Simulation summary

Formula	Space group	Functional	ε_static (polaron model input)
GaRhO3	R-3	r²SCAN	13.4
Be2BrF3	C2	r²SCAN	4.0
Li2ZrN2	P-3m1	r²SCAN	36.1